Computed values

[r²SCAN+D4] Hg2SO4 (P2/c) (remark: without LO-TO splitting): highest zone-center phonon frequency = 1192 cm⁻¹
[r²SCAN] Li4In (I4/m): formation energy = -0.24 eV per atom
[phonons at Γ and the response to a field (r²SCAN)] BeO (P4_2/mnm), temperature: 300, bands: hse06, carriers: holes, doping: 19: static permittivity, as AMSET was given it = 6.8, polar phonon's effective energy = 135 meV
[r²SCAN+U] Li5Fe2O7 (Cc): density = 2.90 g/cm³, energy above competing phases = 134 meV/atom
[r²SCAN] GdIr2Be2 (I4/mmm): density = 12.12 g/cm³, cohesive energy = 5.88 eV/atom, states at Fermi level = 0.30 per eV per atom
[HSE06 defect energies with PBEsol corrections in mass action] 4H-SiC crystal grown at 1800 °C (anion share 0.8) with Al incorporated at 10^18 cm⁻³: log10 of the holes per cm³ = 17.05, log10 of the compensating charge per cm³ = 12.74, log10 of the solubility per cm³ = 19.77, supersaturation = -1.32 eV
[derived from perturbation theory for the dielectric response (r²SCAN)] IrBrCl2 (C2/m): difference between the two largest principal indices = 0.063
[HSE] Ba6Dy3GaO12 (P2/c) (remark: 4f levels left out): theoretical band gap = 4.74 eV